Calculated properties

At the DFT-r2SCAN level, Mg2RhAl3 (P63/mmc) shows a shear modulus μ of 54.5 GPa, a Young's modulus of 138 GPa, a Poisson's ratio σ of 0.27, a volumetric mass density of 3.86 g cm⁻³, a bulk modulus of elasticity of 98.9 GPa and an AU of 0.04. At the DFT-r2SCAN level, La9Ni5O19 (Fmm2) shows a shear modulus μ of 59 GPa and a Young's modulus of 155 GPa. According to DFT-r2SCAN, TiNbGa (P63/mmc) has a shear modulus μ of 87.1 GPa, a Young's modulus of 220 GPa, a Poisson's ratio σ of 0.26, a volumetric mass density of 7.17 g cm⁻³, a bulk modulus of elasticity of 154 GPa and an AU of 0.18. At the DFT-r2SCAN level, Ca8Mg2Pt (C2/m) shows a shear modulus μ of 10.1 GPa, a Young's modulus of 26.5 GPa, a Poisson's ratio σ of 0.31, a volumetric mass density of 2.50 g cm⁻³, a bulk modulus of elasticity of 23.7 GPa and an AU of 1.0. At the DFT-r2SCAN level, HfZrNiRh (F-43m) shows a shear modulus μ of 36.9 GPa, a Young's modulus of 103 GPa, a Poisson's ratio σ of 0.40, a volumetric mass density of 10.6 g cm⁻³, a bulk modulus of elasticity of 165 GPa and an AU of 0.17. According to DFT-r2SCAN, Lu3IrO7 (P21/m) has a shear modulus μ of 89.9 GPa, a Young's modulus of 229 GPa, a Poisson's ratio σ of 0.27, a volumetric mass density of 10.3 g cm⁻³, a bulk modulus of elasticity of 164 GPa and an AU of 0.21. At the r²SCAN+U level, CsCuO (I41/acd) shows a shear modulus μ of 8 GPa and a Young's modulus of 21 GPa. According to DFT-r2SCAN, HfRh3 (Pm-3m) has a shear modulus μ of 126 GPa and a Young's modulus of 321 GPa. According to DFT-r2SCAN, RhPtZn2 (P4/mmm) has a shear modulus μ of 75.4 GPa, a Young's modulus of 201 GPa, a Poisson's ratio σ of 0.33, a volumetric mass density of 13 g cm⁻³, a bulk modulus of elasticity of 197 GPa and an AU of 1.0. At the DFT-r2SCAN level, Ti3GaO (Cmcm) shows a shear modulus μ of 82 GPa and a Young's modulus of 211 GPa. According to DFT-r2SCAN, Er5Mg24 (I-43m) has a shear modulus μ of 24.1 GPa, a Young's modulus of 60.8 GPa, a Poisson's ratio σ of 0.26, a volumetric mass density of 3.37 g cm⁻³, a bulk modulus of elasticity of 42.5 GPa and an AU of 0.29. At the DFT-r2SCAN level, Ti2Si (P63/mmc) shows a shear modulus μ of 94.3 GPa, a Young's modulus of 233 GPa, a Poisson's ratio σ of 0.24, a volumetric mass density of 4.58 g cm⁻³, a bulk modulus of elasticity of 148 GPa and an AU of 0.11. According to r²SCAN+U, ZnGaCrO4 (Imma) has a shear modulus μ of 84.1 GPa, a Young's modulus of 221 GPa, a Poisson's ratio σ of 0.31, a volumetric mass density of 5.76 g cm⁻³, a bulk modulus of elasticity of 198 GPa and an AU of 0.43. According to DFT-r2SCAN, Hf3Zr3GaBi2 (P-62m) has a shear modulus μ of 58.1 GPa, a Young's modulus of 149 GPa, a Poisson's ratio σ of 0.28, a volumetric mass density of 10.7 g cm⁻³, a bulk modulus of elasticity of 111 GPa and an AU of 0.15. According to DFT-r2SCAN, CeOs4As12 (Im-3) has a shear modulus μ of 97.9 GPa, a Young's modulus of 240 GPa, a Poisson's ratio σ of 0.22, a volumetric mass density of 9.54 g cm⁻³, a bulk modulus of elasticity of 145 GPa and an AU of 0.06. At the DFT-r2SCAN level, Zr2Au6Zn (C2/m) shows a shear modulus μ of 36.5 GPa, a Young's modulus of 101 GPa, a Poisson's ratio σ of 0.39, a volumetric mass density of 14.5 g cm⁻³, a bulk modulus of elasticity of 145 GPa and an AU of 3.2. According to r²SCAN+rVV10, Cd2GaAsS2 (Cmc21) has a shear modulus μ of 24 GPa and a Young's modulus of 64 GPa. According to DFT-r2SCAN, Nd8O9Se3 (C2/m) has a shear modulus μ of 51 GPa and a Young's modulus of 130 GPa. At the r²SCAN+U level, BiFe(BO3)2 (R-3) shows a shear modulus μ of 67.6 GPa, a Young's modulus of 178 GPa, a Poisson's ratio σ of 0.31, a volumetric mass density of 5.85 g cm⁻³, a bulk modulus of elasticity of 152 GPa and an AU of 1.3. At the DFT-r2SCAN level, Hf3VC2As2 (P3m1) shows a shear modulus μ of 111 GPa, a Young's modulus of 273 GPa, a Poisson's ratio σ of 0.23, a volumetric mass density of 10.6 g cm⁻³, a bulk modulus of elasticity of 166 GPa and an AU of 0.52. At the DFT-r2SCAN level, Y3Sc7 (C2/m) shows a shear modulus μ of 28.6 GPa, a Young's modulus of 71.6 GPa, a Poisson's ratio σ of 0.25, a volumetric mass density of 3.47 g cm⁻³, a bulk modulus of elasticity of 47.9 GPa and an AU of 1.1. According to DFT-r2SCAN, Y3Ir2PtIn3 (P-62m) has a shear modulus μ of 35.6 GPa, a Young's modulus of 96.9 GPa, a Poisson's ratio σ of 0.36, a volumetric mass density of 10.3 g cm⁻³, a bulk modulus of elasticity of 117 GPa and an AU of 0.64. According to DFT-r2SCAN, Sc2Hf2N3 (C2/m) has a shear modulus μ of 121 GPa, a Young's modulus of 298 GPa, a Poisson's ratio σ of 0.23, a volumetric mass density of 8.78 g cm⁻³, a bulk modulus of elasticity of 185 GPa and an AU of 0.30. At the DFT-r2SCAN level, YSc6Se8 (Fm-3m) shows a shear modulus μ of 49.7 GPa, a Young's modulus of 122 GPa, a Poisson's ratio σ of 0.23, a volumetric mass density of 5.03 g cm⁻³, a bulk modulus of elasticity of 75.6 GPa and an AU of 0.56. According to DFT-r2SCAN, barium calcium niobate (P-3m1) has a shear modulus μ of 78.3 GPa, a Young's modulus of 196 GPa, a Poisson's ratio σ of 0.25, a volumetric mass density of 5.87 g cm⁻³, a bulk modulus of elasticity of 130 GPa and an AU of 0.06. At the r²SCAN+U+rVV10 level, FeGeF4 (C2/c) shows a shear modulus μ of 12.4 GPa, a Young's modulus of 32.2 GPa, a Poisson's ratio σ of 0.30, a volumetric mass density of 4.08 g cm⁻³, a bulk modulus of elasticity of 16.1 GPa and an AU of 25. At the r²SCAN+rVV10 level, Ba2NiRhBi4 (Amm2) shows a shear modulus μ of 24.8 GPa, a Young's modulus of 64.9 GPa, a Poisson's ratio σ of 0.31, a volumetric mass density of 9.11 g cm⁻³, a bulk modulus of elasticity of 56.9 GPa and an AU of 0.05. According to DFT-r2SCAN, Sc5CuZn4 (P4/mmm) has a shear modulus μ of 50.5 GPa, a Young's modulus of 126 GPa, a Poisson's ratio σ of 0.25, a volumetric mass density of 5.03 g cm⁻³, a bulk modulus of elasticity of 85.0 GPa and an AU of 0.89. At the r²SCAN+rVV10 level, Cr3OsO6F2 (Immm) shows a shear modulus μ of 83 GPa and a Young's modulus of 221 GPa. At the DFT-r2SCAN level, Pd5P2 (C2/c) shows a shear modulus μ of 32.2 GPa, a Young's modulus of 90.4 GPa, a Poisson's ratio σ of 0.40, a volumetric mass density of 9.46 g cm⁻³, a bulk modulus of elasticity of 153 GPa and an AU of 2.9. At the DFT-r2SCAN level, CdZn3Te4 (I-42m) shows a shear modulus μ of 22 GPa and a Young's modulus of 56 GPa. According to DFT-r2SCAN, Mg2Rh4GaGe (P4/mmm) has a shear modulus μ of 93.1 GPa, a Young's modulus of 238 GPa, a Poisson's ratio σ of 0.28, a volumetric mass density of 9.04 g cm⁻³, a bulk modulus of elasticity of 179 GPa and an AU of 0.00.